DFT results

Within GGA-PBEsol, the neutral Ti vacancy (VTi) in NaAu₃TiTe₄ (P4̄3m) (36-atom supercell, referenced to the pure elements) is found to have a formation energy of 3.79 eV.
The neutral Co vacancy (VCo) in Zr₁₂Co₁₅Al₃₂ (P4/mmm) (under cobalt-rich conditions) was studied in r²SCAN, where its formation energy equals 0.25 eV.